Calculated properties

W7MoSe16 (P-6m2), W vacancy, site 1a at 0 0 0
functional: r2SCAN+rVV10 with HSE06 band edges
E_ZPL (hole capture, initial charge -2): 0.97 eV
relaxation energy for hole capture in charge state -2: 0.07 eV
luminescence band maximum for radiative capture of a hole by the defect with charge -2: 0.91 eV
full width at half maximum of the emission band at 300 K for hole capture at charge -2: 0.14 eV

Ba2Si5N8 (Pmn21), N vacancy, site 2a at 0 0.8 0.84
functional: r2SCAN with HSE06 band edges
E_ZPL (hole capture, initial charge 0): 3.09 eV
relaxation energy for hole capture in charge state 0: 0.85 eV
avg. phonon energy (h⁺ capture at q = 0): 70 meV
lower limit on the Huang–Rhys factor for hole capture by a center of charge 0: 12.1
classical NMP hole-capture barrier (initial charge state 0): 1.48 eV
luminescence band maximum for radiative capture of a hole by the defect with charge 0: 2.24 eV

Ba2CaUO6 (#12), calcium on the uranium site
functional: r2SCAN with HSE06 band edges
zero-phonon line energy E_ZPL for capture of an electron by the defect with charge -3: 1.93 eV
Franck-Condon shift dFC for capture of an electron by a center of charge -3: 1.17 eV
mean phonon energy ħω for electron capture at q = -3: 42 meV
S (Huang–Rhys, lower bound) for e⁻ capture at q = -3: 27.6
classical activation energy for non-radiative electron capture by a centre of charge -3: 0.12 eV
emission peak energy for radiative electron capture in charge state -3: 0.76 eV

ZnIn2TeSe3 (#1), tellurium-site vacancy
functional: r2SCAN+rVV10 with HSE06 band edges
zero-phonon line energy E_ZPL for capture of an electron by the defect with charge +2: 1.08 eV
classical activation energy for non-radiative electron capture by a centre of charge +2: 0.00 eV